Computed values

- GeSb₂O₇ in C2/c, monoclinic: r2SCAN+rVV10 unit cell volume (Z = 4) 428.0 Å³, volume per atom 10.70 Å³
- Pb₄Se₃Te in Pmmm, orthorhombic: r²SCAN unit-cell volume (8 atoms) 247.0 Å³
- Cr2NbO6 in P21: r2SCAN+U unit cell volume 187.0 Å³, number of atoms in the cell 18
- Cu₂Al₂SeS₃ in Pm, monoclinic: r²SCAN unit-cell volume (8 atoms) 195.0 Å³
- Ta₂Nb₄C₃ in P3̄m1, trigonal: r2SCAN+SOC cell volume 126.1 Å³, number of atoms in the cell 9, volume per atom 14.01 Å³
- BaSrNF in R3m, rhombohedral: MS0 cell volume (hexagonal axes, Z = 3) 250.1 Å³
- ZrW₂TaSi₈ in C222, orthorhombic: PBE cell volume V (24 atoms) 353.6 Å³
- Sc₅Si₃ in P6₃/mcm, hexagonal: r²SCAN cell volume V (Z = 2) 314.4 Å³, volume per atom 19.65 Å³
- GeNiSi in Pnma, orthorhombic: r²SCAN cell volume V (Z = 4) 168.7 Å³
- Mg₃WNi₁₂ in P4/mmm, tetragonal: EAM (force field) (remark: doubtful: it relaxed to a cell whose proportions differ from the given one's by over 8%) conventional cell volume (Z = 1) 223.9 Å³, volume per atom 13.99 Å³
- Ba₆PdSb₂ in P6̄2m, hexagonal: r2SCAN+rVV10 unit cell volume 357.4 Å³, number of atoms in the cell 9
- Mg₂YSi₂ in I4/mmm, tetragonal: PBEsol volume of the conventional unit cell 197.1 Å³, number of atoms in the cell 10
- ScRu₂BP in Cmcm, orthorhombic: MACE-MPA-0 (machine-learned potential) unit cell volume (Z = 4) 288.5 Å³
- In₅P₂As₂Sb in I4̄m2, tetragonal: PBE volume of the unit cell 596.3 Å³, number of formula units Z 2
- LaYGa₂O₆ in C2/c, monoclinic: r2SCAN+rVV10 unit cell volume (Z = 4) 552.8 Å³, volume per atom 13.82 Å³
- BaMgTe2 in Cmcm: SOGGA unit-cell volume 561.4 Å³, number of atoms in the cell 16
- hexagonal WN in P6̄m2, hexagonal: SevenNet-0 (machine-learned potential) volume of the unit cell (2 atoms) 20.80 Å³
- CoFe in C2/m, monoclinic: PET-OMat-S (machine-learned potential) unit cell volume 182.6 Å³, number of atoms in the cell 16, volume per atom 11.41 Å³
- ZrSiTe in P4/nmm, tetragonal: r²SCAN unit cell volume (6 atoms) 139.7 Å³, volume per atom 23.28 Å³
- Hf₃TiGe₇TcF₃₂ in Cm, monoclinic: r2SCAN+rVV10 cell volume (88 atoms) 1315 Å³
- KMgCl3 in P4/mbm: r²SCAN volume of the conventional unit cell (Z = 2) 241.5 Å³, volume per atom 24.15 Å³
- NaGeP in P6₃mc, hexagonal: r²SCAN unit-cell volume 129.0 Å³, number of atoms in the cell 6
- CsRbMgI₄ in I4mm, tetragonal: r²SCAN cell volume V (14 atoms) 635.7 Å³
- Mn4AuC2As in P-6m2: PBEsol unit cell volume 89.49 Å³, number of formula units Z 1, volume per atom 11.19 Å³